First-principles data

Crystal	Symmetry	Functional	Result
Ga2BN2As	Imm2	PET-MAD-S 1.6+D3(BJ) (machine-learned potential)	unit cell volume (12 atoms) 143.5 Å³
4H hexagonal Ag	-	SCC-DFTB (tight binding)	unit cell volume (4 atoms) 77.11 Å³
Ba2ZrRuO6	P4/mmm	MACE-MPA-0 (machine-learned potential)	unit cell volume 144.8 Å³; number of atoms in the cell 10
ZnGeS3	R-3	rev-vdW-DF2	unit cell volume (hexagonal axes, Z = 6) 580.1 Å³
Li5TaO5	C2/m	vdW-DF-cx	unit cell volume (22 atoms) 218.9 Å³; volume per atom 9.951 Å³
MnGeO4	Pmc21	r2SCAN+U	unit cell volume (12 atoms) 121.2 Å³
Au4In3Sn5	P-43m	r2SCAN	unit cell volume 296.3 Å³; number of formula units Z 1
ScIn2AlN4	C2	PBE	unit cell volume 371.7 Å³; number of formula units Z 4